{"compound": "CuInSnSe4", "space_group": "Imma, #74", "method": "PBEsol", "conventional cell volume [Å³]": 664.5, "number of formula units Z": 4}